First-principles data

DFT (r2SCAN) predicts that K2HfTiO5 (Cmc21) has a theoretical smallest direct gap of 4.08 eV and a theoretical E$_{g}$ (with SOC) of 4.07 eV.

GW (G₀W₀@r²SCAN) predicts that Ba$_{2}$SrWO$_{6}$ (barium strontium tungsten oxide) (C2/m, #12) has a theoretical smallest direct gap of 4.92 eV, a quasiparticle renormalization factor Z at the VBM of 0.75, a Z$_{CBM}$ of 0.81, a theoretical E$_{g}$ (with SOC) of 4.78 eV and a theoretical smallest direct gap including spin–orbit coupling (SOC) of 4.90 eV.

r²SCAN0 predicts that KSbSe2 (P-1) (on the r2SCAN+rVV10 structure) has a theoretical smallest direct gap of 2.95 eV.

hybrid DFT (HSE06) predicts that AuBr$_{2}$ClRb (C2/m, #12) has a theoretical smallest direct gap of 0.77 eV, a theoretical E$_{g}$ (with SOC) of 0.66 eV and a theoretical smallest direct gap including spin–orbit coupling (SOC) of 0.75 eV.